When rhombohedral gadolinium chromium borate is calculated with r2SCAN, the unit-cell volume (hexagonal axes) is 584.4 Å³ and the number of formula units Z is 3. We ran r2SCAN on open-framework Si (Si24) in Cmcm and found that its unit-cell volume (24 atoms) is 520.8 Å³. When RbBr in R3m is calculated with r2SCAN, the unit-cell volume (hexagonal axes, 12 atoms) is 498.3 Å³ and the volume per atom is 41.53 Å³. We ran rVV10 on Ta2WVS8 in Pmm2 and found that its unit-cell volume is 231.4 Å³ and its number of formula units Z is 1.